Computed values

Y6AgS5 (space group C2/m); r²SCAN; maximum ρλ over the transport axes: 35.6 ×10⁻¹⁶ Ω m²
HfVAl (space group Amm2, No. 38); r²SCAN; maximum ρλ over the transport axes: 55.4 ×10⁻¹⁶ Ω m²
La2MgHf (space group P4/mmm, No. 123); r²SCAN; maximum ρλ over the transport axes: 26.8 ×10⁻¹⁶ Ω m²
Ba2Sr9Ca (space group P4/mmm); r²SCAN; maximum ρλ over the transport axes: 61.4 ×10⁻¹⁶ Ω m²; current spin polarisation P: 21 %
Hf3Ge2 (space group P4/mbm, No. 127); r²SCAN; maximum ρλ over the transport axes: 18.4 ×10⁻¹⁶ Ω m²
VAlGe (space group P3212, No. 153); r²SCAN; maximum ρλ over the transport axes: 39.6 ×10⁻¹⁶ Ω m²
CaRh3Sn2 (space group P6mm, No. 183); r²SCAN; maximum ρλ over the transport axes: 28.8 ×10⁻¹⁶ Ω m²
HgSn2Bi2 (space group C2/m, No. 12); r2SCAN+rVV10; maximum ρλ over the transport axes: 12.1 ×10⁻¹⁶ Ω m²
TaIr2Pd (space group P4/mmm, No. 123); r²SCAN; maximum ρλ over the transport axes: 11.7 ×10⁻¹⁶ Ω m²
Y5IrZn4 (space group P4/mmm); r²SCAN; maximum ρλ over the transport axes: 19.6 ×10⁻¹⁶ Ω m²
V4WMn3 (space group P4/mmm, No. 123); r²SCAN; maximum ρλ over the transport axes: 263 ×10⁻¹⁶ Ω m²
Er5Ir4Si10 (space group P4/mbm, No. 127); r²SCAN; maximum ρλ over the transport axes: 47.3 ×10⁻¹⁶ Ω m²